## Mg3CdS4 [P-43m, cubic], at T = 600 K
r²SCAN results
cubic forces at classical thermal displacements percent of harmonic: 29
four phonon percent of heat carrying phonons scattering: 20
tunnelling percent of conductivity: 4